Compound; Space group; Method; Result
tetragonal Rh-Cr-Al compound Rh2CrAl; P4/mmm; r2SCAN; "interband contribution to ε2 at 0.5 eV 69; interband contribution to ε2 at 0.75 eV 45; interband contribution to ε2 at 1 eV 40; interband contribution to ε2 at 1.25 eV 35; interband contribution to ε2 at 1.5 eV 23; interband contribution to ε2 at 2 eV 21"
tetragonal Ti-Ni-Cu compound TiNi2Cu; I4/mmm; r2SCAN; "interband contribution to ε2 at 0.5 eV 2.1; interband contribution to ε2 at 0.75 eV 8.0; interband contribution to ε2 at 1 eV 27; interband contribution to ε2 at 1.25 eV 38; interband contribution to ε2 at 1.5 eV 30; interband contribution to ε2 at 2 eV 32"
cubic manganese cobalt carbide MnCo3C; Pm-3m; r2SCAN; "interband contribution to ε2 at 3 eV 15; interband contribution to ε2 at 5 eV 7.2"
orthorhombic Ti6C4As; Cmcm; r2SCAN; "interband contribution to ε2 at 0.5 eV 52; interband contribution to ε2 at 0.75 eV 42; interband contribution to ε2 at 1 eV 32; interband contribution to ε2 at 1.25 eV 23; interband contribution to ε2 at 1.5 eV 19; interband contribution to ε2 at 2 eV 18"
hexagonal yttrium copper germanide YCuGe; P63/mmc; r2SCAN; "interband contribution to ε2 at 3 eV 8.5; interband contribution to ε2 at 5 eV 9.6"
orthorhombic scandium nickel boride Sc3NiB7; Cmcm; r2SCAN; "interband contribution to ε2 at 0.5 eV 69; interband contribution to ε2 at 0.75 eV 51; interband contribution to ε2 at 1 eV 24; interband contribution to ε2 at 1.25 eV 16; interband contribution to ε2 at 1.5 eV 13; interband contribution to ε2 at 2 eV 12"
rhombohedral barium lead arsenide BaPb2As2; R-3m; r²SCAN+rVV10; "interband contribution to ε2 at 3 eV 26; interband contribution to ε2 at 5 eV 4.6"
orthorhombic calcium lanthanum silicide Ca2LaSi4; Immm; r2SCAN; "interband contribution to ε2 at 3 eV 13; interband contribution to ε2 at 5 eV 7.2"